| formula | symmetry | functional | remark | result |
|---|---|---|---|---|
| glassy Ga<sub>0.25</sub>Ge<sub>0.4</sub>Se<sub>0.35</sub> | - | r²SCAN+rVV10 | a learned potential made the glass | vibrational entropy at 300 K 4.40 k_B per atom; zero-point energy 29.4 meV per atom |
| C12H16AgBF4N4O2 | P-4 | r²SCAN+rVV10 | - | vib. entropy (50 K) 88 J/(mol K); vib. entropy (100 K) 212 J/(mol K); vib. entropy (200 K) 408 J/(mol K); vib. entropy (298 K) 564 J/(mol K); vib. entropy (600 K) 936 J/(mol K); vib. entropy (1000 K) 1300 J/(mol K) |
| CoHfTa | Ima2, no. 46 | r2SCAN meta-GGA | - | energy above hull (E<sub>hull</sub>) 134 meV per atom; E<sub>coh</sub> 6.49 eV/atom; density of states at the Fermi energy 0.92 per eV per atom; band-structure Sommerfeld coefficient γ<sub>band</sub> 6.48 mJ/(mol K²); theoretical density 14.18 g cm⁻³; formation energy per atom including spin-orbit coupling -0.157 eV/atom |
| Au<sub>3</sub>In<sub>2</sub> with 5 of 12 Au atoms replaced by Ag | - | r2SCAN meta-GGA | - | volume change on formation from the elements 1.02 %; formation energy (E<sub>form</sub>) -0.1946 eV/atom; signed distance to the convex hull of competing phases (negative if stable) 0.0034 eV/atom |
| NiPtSc<sub>2</sub> | P4/mmm, no. 123 | r2SCAN meta-GGA | - | energy above hull (E<sub>hull</sub>) 12 meV per atom; E<sub>coh</sub> 5.49 eV/atom; density of states at the Fermi energy 0.61 per eV per atom; band-structure Sommerfeld coefficient γ<sub>band</sub> 5.80 mJ/(mol K²); theoretical density 8.51 g cm⁻³; formation energy per atom including spin-orbit coupling -0.885 eV/atom |
| HfCoCuAl | F-43m | r2SCAN meta-GGA | - | energy above hull (E<sub>hull</sub>) 57 meV per atom; E<sub>coh</sub> 5.05 eV/atom; density of states at the Fermi energy 0.25 per eV per atom; band-structure Sommerfeld coefficient γ<sub>band</sub> 2.40 mJ/(mol K²); theoretical density 9.52 g cm⁻³; formation energy per atom including spin-orbit coupling -0.408 eV/atom |
| CuPt-ordered AsIn<sub>2</sub>Sb | - | r2SCAN meta-GGA | - | lowest zone-centre optic mode frequency (negative when imaginary) 38.07 cm⁻¹; average linear CTE at 300 K 6.238 10⁻⁶/K; linear thermal expansion coefficient perpendicular to the c axis at 300 K 6.331 10⁻⁶/K; CTE ∥ c at 300 K 6.051 10⁻⁶/K; average Grüneisen parameter at 300 K 0.732; heat capacity at constant pressure (300 K) 96.36 J/(mol K) |
| Pt<sub>2</sub>Ta | I4/mmm, no. 139 | r2SCAN meta-GGA | - | lowest zone-centre optic mode frequency (negative when imaginary) 108.2 cm⁻¹; average linear CTE at 300 K 8.836 10⁻⁶/K; linear thermal expansion coefficient perpendicular to the c axis at 300 K 9.756 10⁻⁶/K; CTE ∥ c at 300 K 6.996 10⁻⁶/K; average Grüneisen parameter at 300 K 2.850; heat capacity at constant pressure (300 K) 75.27 J/(mol K) |